Calculated properties

(NH₄)₂V(NH₃)Cl₅ (space group No. 62) by r2SCAN+U+rVV10 -> energy above hull 0.0 meV/atom, density 1.97 g/cm³
Tl₃Ce₃NpSe₈ (space group No. 166) by r2SCAN+rVV10 -> energy above hull 32 meV/atom, cohesive energy 4.67 eV/atom, density 6.49 g/cm³, formation energy with spin-orbit coupling -1.530 eV/atom